cubic V2TiO4 (Fd-3m), gap: HSE06, wavelength: 589, thickness: 30 / r2SCAN+U with independent particles and HSE06's gap, at 589 nm / real part of the refractive index at 589 nm (provided the direct gap exceeds the photon energy) 2.99 / birefringence at 589 nm (if below the direct band gap) 0.122